Ba2AgSi3 (space group Fddd)
functional: r2SCAN meta-GGA
field gradient Vzz (Ag): 19.4 ×10²¹ V/m²
field gradient's asymmetry (Ag): 0.03